crystal, space group, case, method, remark, result
triclinic Cs2(C6HO4Cl2)2(C6H2O4Cl2)·6H2O, P-1, -, r²SCAN+rVV10 shifted to the HSE06 gap, -, computed offset of the absorption onset above the band gap 0.00 eV; lowest photon energy with direct absorption coefficient α_dir ≥ 10 μm⁻¹ 2.05 eV; photovoltaic efficiency limit of a 0.5 μm film from direct optical transitions 21.9 %
triclinic TlInGe2Cl8, P-1, -, r²SCAN+rVV10, -, average partial charge on thallium by Bader partitioning 0.76 e; average partial charge on indium by Bader partitioning 1.72 e; average partial charge on germanium by Bader partitioning 1.15 e; average partial charge on chlorine by Bader partitioning -0.60 e
IrNi2Zn4, I4/mmm, "Mn substituting for Ir, 1 in 4", BEEF-vdW, -, "near-Fermi-level density of states (DOS, window half-width ≈ 0.4 eV) 0.454 states/eV per atom; spin polarization around the Fermi energy -18.97 %; total spin magnetic moment of the cell 3.094 μB; maximum spin magnetic moment on a single atom 2.969 μB"
monoclinic sodium bismuth copper oxide (Na2BiCu4O8), P2_1/c, -, DFT-r2SCAN, -, net magnetization 0.00 Bohr magnetons per atom
amorphous aluminum calcium oxynitride (Al0.71Ca0.29O0.75N0.404), -, -, DFT-r2SCAN, a learned potential made the glass, DC dielectric constant 10.648
monoclinic intermetallic YScZn4, C2/m, -, DFT-r2SCAN, -, "near-Fermi-level density of states (DOS, window half-width ≈ 0.2 eV) 0.633 states/eV per atom; shear modulus (VRH average) 37.33 GPa; aggregate Young's modulus Y (VRH) 95.99 GPa; Hill-averaged Poisson ratio 0.286; longitudinal wave velocity of the polycrystalline aggregate 4.531 km s⁻¹; transverse acoustic velocity vT in polycrystalline form 2.481 km s⁻¹"
monoclinic C5H5F3N2O3, P2_1/c, -, r²SCAN+rVV10, -, closest H–O contact distance 0.97 angstrom; closest H–N contact distance 1.03 angstrom; closest C–H contact distance 1.08 angstrom; closest C–O contact distance 1.23 angstrom; closest C–F contact distance 1.33 angstrom; shortest C–C distance 1.35 angstrom
triclinic intermetallic NiRh4Ir7, P-1, -, DFT-r2SCAN, -, partial DOS of Ni 3d states at EF per eV and Ni atom 1.22; partial DOS of Rh 4d states at EF per eV and Rh atom 1.21; partial DOS of Ir 5d states at EF per eV and Ir atom 0.99